compound, space group, method, result
Zr₂PtPdAl₂, "P6̄m2, no. 187", PBEsol, unit cell volume (Z = 1) 100.8 Å³; volume per atom 16.80 Å³
Cs₅RbH₆, "C2/m, no. 12", r2SCAN+rVV10, unit cell volume (24 atoms) 726.7 Å³
Ge₃Te, "P4/mmm, no. 123", MS0, unit cell volume (Z = 1) 87.52 Å³
RbTlSe₂, "I4/mcm, no. 140", HSEsol, unit cell volume (16 atoms) 485.3 Å³
alpha-quartz GeO2, P3221, rigid-ion Morse (force field), unit cell volume (Z = 3) 149.6 Å³; volume per atom 16.62 Å³
Hf₄PtRh, "P4/mmm, no. 123", SOGGA, unit cell volume (Z = 1) 109.7 Å³; volume per atom 18.28 Å³
Ge₂Si, "P3m1, no. 156", LDA, unit cell volume (Z = 2) 128.3 Å³
Nb₆PdAu, "Cmmm, no. 65", r2SCAN, unit cell volume (16 atoms) 278.7 Å³
Ca6Se3S2, C2/m, HSE06, unit cell volume 591.3 Å³; number of atoms in the cell 22
ordered Al₀.₂In₀.₆Ga₀.₂P, "Pm, no. 6", PBE, unit cell volume 482.1 Å³; number of atoms in the cell 20
Li₂PbGeSe₄, "I4̄2m, no. 121", r2SCAN, unit cell volume (16 atoms) 384.0 Å³
V₃Tc₂, "I4/mmm, no. 139", r2SCAN, unit cell volume (Z = 2) 134.9 Å³
YCd₂SbO₆, "R3, no. 146", PBEsol, unit cell volume (hexagonal axes) 392.8 Å³; number of formula units Z 3; volume per atom 13.09 Å³
wurtzite ZnTe, P63mc, r2SCAN, unit cell volume 114.3 Å³; number of formula units Z 2
ZnMoO₄, "C2/c, no. 15", PET-OMat-S (machine-learned potential), unit cell volume 290.7 Å³; number of atoms in the cell 24; volume per atom 12.11 Å³
VRuTaO₆, "P4₂nm, no. 102", PET-OMat-S (machine-learned potential), unit cell volume (18 atoms) 202.7 Å³; volume per atom 11.26 Å³